Simulation summary

| Crystal | Symmetry | System | Method | Result |
|---|---|---|---|---|
| Ti-Re-Ni compound Ti3ReNi2 | P4/mmm | - | MS-B86bl | formation energy -0.4 eV atom⁻¹ |
| Cu2MnSiTe4 | I-42m | - | r2SCAN+rVV10 | paramagnetic Curie–Weiss temperature -51 K |
| MgSrBaTeO6 | F-43m | at a temperature of 300 K | DFT (r2SCAN) | median heat-carrier MFP 4.3 nm; κ-weighted median phonon speed 2.9 km s⁻¹; median lifetime of heat-carrying phonons 2.0 ps |
| Mg-Fe-Rh compound Mg5FeRh6 | Immm | - | DFT (r2SCAN) | dNN(Fe–Rh) 2.59 Å; dNN(Mg–Rh) 2.63 Å |
| I4/mmm K2HgO2(101) on Ia-3 Gd2O3(110) | - | - | r2SCAN+rVV10 | interface separation energy 0.88 J m-2; shortest distance across the interface 2.31 Å; interfacial dipole shift -2.19 eV |
| cadmium zinc tin arsenide (Cd3ZnSn4As8) | P-4 | - | rev-vdW-DF2 | formation energy -0.1 eV atom⁻¹ |
| scheelite-type VLuO4 | - | - | DFT (r2SCAN) | minimum optical phonon frequency ω_min at the Γ point (imaginary modes negative) 113.8 cm⁻¹; ⟨ε∞⟩ 4.843; mean long-wavelength refractive index 2.201; linear birefringence (e-ray index minus o-ray index) -0.115 |
| SrZrO3 | Cmcm | holes | HSE06 + SOC | peak τ-scaled power factor σS²/τ at 300 K 15 ×10¹⁰ W/(m K² s); peak τ-scaled power factor σS²/τ at 600 K 38 ×10¹⁰ W/(m K² s) |
| cesium potassium samarium chloride (Cs2KSmCl6) | Fm-3m | - | r2SCAN+rVV10 | volume per atom 35 Å3/atom |
| Sc5Si2Te(110) surface | I4/mcm | top layer a half layer of Sc2Te2, then 2 Sc | DFT (r2SCAN) | average surface stress (fxx + fyy)/2 (positive in tension) 1.3 N/m |
| C4H14CaN2O7 | P-1 | holes | r2SCAN + SOC | thermopower at 300 K for a doping level of 1e+18 cm⁻³ 697 μV K⁻¹; thermopower at 300 K for a doping level of 1e+19 cm⁻³ 499 μV K⁻¹; thermopower at 300 K for a doping level of 1e+20 cm⁻³ 302 μV K⁻¹; thermopower at 300 K for a doping level of 1e+21 cm⁻³ 107 μV K⁻¹ |
| Fe-Ga-Al compound Fe6GaAl | P4/mmm | - | DFT (r2SCAN) | interband ε2 at 3 eV 15; interband ε2 at 5 eV 6.1 |
| C2/m Lu2Si2O7(010) on Fd-3m Si(111), fit 2 | - | - | r2SCAN+rVV10 with HSE06 band edges | valence-band offset (Lu2Si2O7 minus Si) -3.15 eV; conduction-band offset (Lu2Si2O7 minus Si) 2.46 eV |
| barium aluminum niobium oxide (Ba2AlNbO6) | Fm-3m | Al-on-Nb antisite | r2SCAN with HSE06 band edges | zero-phonon energy for electron capture at a centre of charge -1 3.18 eV; relaxation energy E_rel (electron capture, initial charge -1) 0.89 eV; average phonon energy for electron capture in charge state -1 59 meV; lower limit on the Huang–Rhys factor for electron capture by a center of charge -1 15.1; classical NMP barrier (e⁻ capture, initial charge state -1) 1.47 eV; vertical emission energy for radiative electron capture by the -1 state 2.29 eV |
| ZrOsSi | Pnma | - | HSE06 + SOC | undoped electrical conductivity over relaxation time at 300 K 1.6 ×10¹⁸ per Ω m s; undoped electrical conductivity over relaxation time at 600 K 5.4 ×10¹⁸ per Ω m s; undoped electrical conductivity over relaxation time at 900 K 11 ×10¹⁸ per Ω m s |
| MgBiO2F | P4mm | at a temperature of 300 K | r2SCAN+rVV10 | median heat-carrier MFP 70 nm; κ-weighted median phonon speed 2.4 km s⁻¹; median lifetime of heat-carrying phonons 26 ps |